* Li₂Cs₂GeO₄ (space group #2), positive charge carriers (holes): r2SCAN with spin–orbit coupling (remark: The holes are so heavy that they may hop rather than move in bands, which the calculation assumes) thermopower S with 1e+18 carriers/cm³ at 900 K 819 μV/K, thermopower S with 1e+19 carriers/cm³ at 900 K 621 μV/K, thermopower S with 1e+20 carriers/cm³ at 900 K 423 μV/K, thermopower S with 1e+21 carriers/cm³ at 900 K 226 μV/K
* MgSr₂TeO₆ (space group #12), positive charge carriers (holes): HSE06 with spin–orbit coupling thermopower S with 1e+18 carriers/cm³ at 900 K 832 μV/K, thermopower S with 1e+19 carriers/cm³ at 900 K 634 μV/K, thermopower S with 1e+20 carriers/cm³ at 900 K 436 μV/K, thermopower S with 1e+21 carriers/cm³ at 900 K 240 μV/K
* Cu₂Mg₂Ca₃As₄ (space group #164), positive charge carriers (holes): HSE06 with spin–orbit coupling thermopower S with 1e+18 carriers/cm³ at 900 K 440 μV/K, thermopower S with 1e+19 carriers/cm³ at 900 K 339 μV/K, thermopower S with 1e+20 carriers/cm³ at 900 K 157 μV/K
* SnGe₂O₆ (space group #15), electrons as charge carriers: r2SCAN with spin–orbit coupling thermopower S with 1e+18 carriers/cm³ at 900 K -502 μV/K, thermopower S with 1e+19 carriers/cm³ at 900 K -306 μV/K, thermopower S with 1e+20 carriers/cm³ at 900 K -131 μV/K
* AuCu₃S₂ (space group #1), positive charge carriers (holes): HSE06 with spin–orbit coupling thermopower S with 1e+18 carriers/cm³ at 900 K 574 μV/K, thermopower S with 1e+19 carriers/cm³ at 900 K 385 μV/K, thermopower S with 1e+20 carriers/cm³ at 900 K 202 μV/K, thermopower S with 1e+21 carriers/cm³ at 900 K 98 μV/K
* Sn₂Zn₂AsP₃ (space group #5), electrons as charge carriers: r2SCAN with spin–orbit coupling thermopower S with 1e+18 carriers/cm³ at 900 K -479 μV/K, thermopower S with 1e+19 carriers/cm³ at 900 K -316 μV/K, thermopower S with 1e+20 carriers/cm³ at 900 K -219 μV/K
* CeBaO₃ (space group #74), positive charge carriers (holes): HSE06 with spin–orbit coupling thermopower S with 1e+18 carriers/cm³ at 900 K 794 μV/K, thermopower S with 1e+19 carriers/cm³ at 900 K 596 μV/K, thermopower S with 1e+20 carriers/cm³ at 900 K 401 μV/K, thermopower S with 1e+21 carriers/cm³ at 900 K 223 μV/K
* C₂H₆BiN₉OS (space group #2), positive charge carriers (holes): r2SCAN with spin–orbit coupling thermopower S with 1e+18 carriers/cm³ at 900 K 736 μV/K, thermopower S with 1e+19 carriers/cm³ at 900 K 538 μV/K, thermopower S with 1e+20 carriers/cm³ at 900 K 339 μV/K, thermopower S with 1e+21 carriers/cm³ at 900 K 139 μV/K
* LiBrO4·3H2O (space group P63mc), electrons: r2SCAN with spin–orbit coupling thermopower S with 1e+18 carriers/cm³ at 900 K -627 μV/K, thermopower S with 1e+19 carriers/cm³ at 900 K -429 μV/K, thermopower S with 1e+20 carriers/cm³ at 900 K -237 μV/K, thermopower S with 1e+21 carriers/cm³ at 900 K -73 μV/K
* BaTe (space group Pm-3m), electrons: r2SCAN with spin–orbit coupling (remark: The undoped crystal's own electrons and holes change the coefficient by 10 μV/K or more up to 10¹⁸ per cm³ at 900 K, and the second set's often at heavier doping and lower temperature too. Those values hang on the gap, and on giving electrons and holes the same relaxation time. r2SCAN usually makes a gap too narrow. HSE06 gives these bands a gap of 1.42 eV) thermopower S with 1e+18 carriers/cm³ at 900 K -595 μV/K, thermopower S with 1e+19 carriers/cm³ at 900 K -412 μV/K, thermopower S with 1e+20 carriers/cm³ at 900 K -224 μV/K, thermopower S with 1e+21 carriers/cm³ at 900 K -98 μV/K
* tetragonal As₂O₅, positive charge carriers (holes): HSE06 with spin–orbit coupling (remark: The holes are so heavy that they may hop rather than move in bands, which the calculation assumes) thermopower S with 1e+18 carriers/cm³ at 900 K 800 μV/K, thermopower S with 1e+19 carriers/cm³ at 900 K 602 μV/K, thermopower S with 1e+20 carriers/cm³ at 900 K 404 μV/K, thermopower S with 1e+21 carriers/cm³ at 900 K 206 μV/K
* Cs2Pd3Se4 (space group Fmmm), electrons: HSE06 with spin–orbit coupling thermopower S with 1e+18 carriers/cm³ at 900 K -742 μV/K, thermopower S with 1e+19 carriers/cm³ at 900 K -543 μV/K, thermopower S with 1e+20 carriers/cm³ at 900 K -345 μV/K, thermopower S with 1e+21 carriers/cm³ at 900 K -148 μV/K
* ε-HfH2 (space group I4/mmm), electrons: r2SCAN with spin–orbit coupling (remark: The undoped crystal's own electrons and holes change the coefficient by 10 μV/K or more up to 10²¹ per cm³ at 300 K, up to 10²¹ at 600 K and up to 10²¹ at 900 K, and the second set's often at heavier doping and lower temperature too. Those values hang on the overlap, and on giving electrons and holes the same relaxation time. r2SCAN can close a real gap. HSE06 gives these bands no gap) thermopower S with 1e+18 carriers/cm³ at 900 K -17 μV/K, thermopower S with 1e+19 carriers/cm³ at 900 K -17 μV/K, thermopower S with 1e+20 carriers/cm³ at 900 K -18 μV/K, thermopower S with 1e+21 carriers/cm³ at 900 K -22 μV/K
* SnNa₂O₃ (space group #15), electrons as charge carriers: r2SCAN with spin–orbit coupling thermopower S with 1e+18 carriers/cm³ at 900 K -503 μV/K, thermopower S with 1e+19 carriers/cm³ at 900 K -308 μV/K, thermopower S with 1e+20 carriers/cm³ at 900 K -133 μV/K
* pyrite-type CdO₂, electrons as charge carriers: HSE06 with spin–orbit coupling thermopower S with 1e+18 carriers/cm³ at 900 K -791 μV/K, thermopower S with 1e+19 carriers/cm³ at 900 K -593 μV/K, thermopower S with 1e+20 carriers/cm³ at 900 K -394 μV/K, thermopower S with 1e+21 carriers/cm³ at 900 K -190 μV/K
* HgAg₂GeTeSe₃ (space group #8), electrons as charge carriers: r2SCAN with spin–orbit coupling (remark: The undoped crystal's own electrons and holes change the coefficient by 10 μV/K or more up to 10¹⁸ per cm³ at 300 K, up to 10¹⁹ at 600 K and up to 10¹⁹ at 900 K, and the second set's often at heavier doping and lower temperature too. Those values hang on the gap, and on giving electrons and holes the same relaxation time. r2SCAN usually makes a gap too narrow. HSE06 gives these bands a gap of 0.35 eV) thermopower S with 1e+18 carriers/cm³ at 900 K -54 μV/K, thermopower S with 1e+19 carriers/cm³ at 900 K -79 μV/K, thermopower S with 1e+20 carriers/cm³ at 900 K -124 μV/K
* Cd₂HgSe₃ (space group #9), electrons as charge carriers: HSE06 with spin–orbit coupling thermopower S with 1e+18 carriers/cm³ at 900 K -320 μV/K, thermopower S with 1e+19 carriers/cm³ at 900 K -150 μV/K
* Y₂LiNaF₈ (space group #63), electrons as charge carriers: HSE06 with spin–orbit coupling thermopower S with 1e+18 carriers/cm³ at 900 K -579 μV/K, thermopower S with 1e+19 carriers/cm³ at 900 K -382 μV/K, thermopower S with 1e+20 carriers/cm³ at 900 K -195 μV/K, thermopower S with 1e+21 carriers/cm³ at 900 K -54 μV/K
* ordered Ga₀.₈₇₅Al₀.₁₂₅As (space group #216), electrons as charge carriers: r2SCAN with spin–orbit coupling thermopower S with 1e+18 carriers/cm³ at 900 K -378 μV/K, thermopower S with 1e+19 carriers/cm³ at 900 K -233 μV/K, thermopower S with 1e+20 carriers/cm³ at 900 K -167 μV/K
* AlHg₂CuSe₄ (space group #82), positive charge carriers (holes): r2SCAN with spin–orbit coupling (remark: The undoped crystal's own electrons and holes change the coefficient by 10 μV/K or more up to 10¹⁸ per cm³ at 300 K, up to 10¹⁹ at 600 K and up to 10²⁰ at 900 K, and the second set's often at heavier doping and lower temperature too. Those values, of which some even have their sign reversed, hang on the gap, and on giving electrons and holes the same relaxation time. r2SCAN usually makes a gap too narrow. HSE06 gives these bands a gap of 0.82 eV) thermopower S with 1e+18 carriers/cm³ at 900 K -86 μV/K, thermopower S with 1e+19 carriers/cm³ at 900 K -29 μV/K, thermopower S with 1e+20 carriers/cm³ at 900 K 283 μV/K, thermopower S with 1e+21 carriers/cm³ at 900 K 172 μV/K
* glaserite K₃NaS₂O₈, electrons as charge carriers: r2SCAN with spin–orbit coupling thermopower S with 1e+18 carriers/cm³ at 900 K -551 μV/K, thermopower S with 1e+19 carriers/cm³ at 900 K -354 μV/K, thermopower S with 1e+20 carriers/cm³ at 900 K -170 μV/K
* ordered CdSe₀.₅S₀.₅ (space group #122), electrons as charge carriers: HSE06 with spin–orbit coupling thermopower S with 1e+18 carriers/cm³ at 900 K -391 μV/K, thermopower S with 1e+19 carriers/cm³ at 900 K -204 μV/K, thermopower S with 1e+20 carriers/cm³ at 900 K -71 μV/K
* Sn₂InBr₅ (space group #140), positive charge carriers (holes): r2SCAN with spin–orbit coupling thermopower S with 1e+18 carriers/cm³ at 900 K 752 μV/K, thermopower S with 1e+19 carriers/cm³ at 900 K 553 μV/K, thermopower S with 1e+20 carriers/cm³ at 900 K 355 μV/K, thermopower S with 1e+21 carriers/cm³ at 900 K 158 μV/K
* AsPO₅ (space group #15), positive charge carriers (holes): r2SCAN with spin–orbit coupling thermopower S with 1e+18 carriers/cm³ at 900 K 860 μV/K, thermopower S with 1e+19 carriers/cm³ at 900 K 661 μV/K, thermopower S with 1e+20 carriers/cm³ at 900 K 463 μV/K, thermopower S with 1e+21 carriers/cm³ at 900 K 267 μV/K
* hexagonal Li₂O₂ (space group #194), electrons as charge carriers: HSE06 with spin–orbit coupling thermopower S with 1e+18 carriers/cm³ at 900 K -680 μV/K, thermopower S with 1e+19 carriers/cm³ at 900 K -482 μV/K, thermopower S with 1e+20 carriers/cm³ at 900 K -287 μV/K, thermopower S with 1e+21 carriers/cm³ at 900 K -119 μV/K
* CuYSrTe₃ (space group #63), electrons as charge carriers: HSE06 with spin–orbit coupling thermopower S with 1e+18 carriers/cm³ at 900 K -547 μV/K, thermopower S with 1e+19 carriers/cm³ at 900 K -367 μV/K, thermopower S with 1e+20 carriers/cm³ at 900 K -181 μV/K
* Sc₂GeSe₄ (space group #227), positive charge carriers (holes): HSE06 with spin–orbit coupling thermopower S with 1e+18 carriers/cm³ at 900 K 640 μV/K, thermopower S with 1e+19 carriers/cm³ at 900 K 532 μV/K, thermopower S with 1e+20 carriers/cm³ at 900 K 336 μV/K, thermopower S with 1e+21 carriers/cm³ at 900 K 142 μV/K
* YBO3 (space group Cmcm), electrons: HSE06 with spin–orbit coupling thermopower S with 1e+18 carriers/cm³ at 900 K -771 μV/K, thermopower S with 1e+19 carriers/cm³ at 900 K -573 μV/K, thermopower S with 1e+20 carriers/cm³ at 900 K -375 μV/K, thermopower S with 1e+21 carriers/cm³ at 900 K -184 μV/K
* Ag₂GeF₆ (space group #14), positive charge carriers (holes): HSE06 with spin–orbit coupling (remark: The holes are so heavy that they may hop rather than move in bands, which the calculation assumes) thermopower S with 1e+18 carriers/cm³ at 900 K 926 μV/K, thermopower S with 1e+19 carriers/cm³ at 900 K 727 μV/K, thermopower S with 1e+20 carriers/cm³ at 900 K 529 μV/K, thermopower S with 1e+21 carriers/cm³ at 900 K 331 μV/K
* SnGa₂MgAs₄ (space group #121), positive charge carriers (holes): HSE06 with spin–orbit coupling thermopower S with 1e+18 carriers/cm³ at 900 K 639 μV/K, thermopower S with 1e+19 carriers/cm³ at 900 K 444 μV/K, thermopower S with 1e+20 carriers/cm³ at 900 K 256 μV/K, thermopower S with 1e+21 carriers/cm³ at 900 K 114 μV/K
* Ag3AsO4 (space group R3c), electrons: r2SCAN with spin–orbit coupling (remark: The undoped crystal's own electrons and holes change the coefficient by 10 μV/K or more up to 10¹⁹ per cm³ at 600 K and up to 10¹⁹ at 900 K, and the second set's often at heavier doping and lower temperature too. Those values hang on the gap, and on giving electrons and holes the same relaxation time. r2SCAN usually makes a gap too narrow. HSE06 gives these bands a gap of 1.40 eV) thermopower S with 1e+18 carriers/cm³ at 900 K -199 μV/K, thermopower S with 1e+19 carriers/cm³ at 900 K -202 μV/K, thermopower S with 1e+20 carriers/cm³ at 900 K -146 μV/K
* BiNaRb₂F₆ (space group #225), positive charge carriers (holes): HSE06 with spin–orbit coupling (remark: The holes are so heavy that they may hop rather than move in bands, which the calculation assumes) thermopower S with 1e+18 carriers/cm³ at 900 K 838 μV/K, thermopower S with 1e+19 carriers/cm³ at 900 K 639 μV/K, thermopower S with 1e+20 carriers/cm³ at 900 K 440 μV/K, thermopower S with 1e+21 carriers/cm³ at 900 K 237 μV/K